DFT results

monoclinic Sr$_{2}$Si$_{3}$O$_{8}$ (space group C2/m) | r2SCAN | mean distance from the Si site to its 6 nearest neighbours 1.822 Å